Computed values

ordered Cd0.5Zn0.5Se (space group P63mc), -1.5% biaxial strain in the (0001) plane | Stillinger-Weber (force field) | softest optical mode frequency at q = 0 (negative if unstable) 45.30 1/cm
hexagonal close-packed rhenium, +3% biaxial strain in the (10-10) plane | EAM (force field) | softest optical mode frequency at q = 0 (negative if unstable) 116.8 1/cm
NbMoCN (space group P3m1) | r2SCAN | softest optical mode frequency at q = 0 (negative if unstable) 195.2 1/cm | phonon resistivity ρ_ph perpendicular to c at T = 300 K 40.70 μΩ cm | phonon-limited electrical resistivity ρ_c at 300 K 46.69 μΩ cm | λ 0.414 | mean free path l_e of conduction electrons at 300 K 5.543 nm
ordered Sc0.5Al0.5N (space group P-4m2) | PBEsol | softest optical mode frequency at q = 0 (negative if unstable) 269.7 1/cm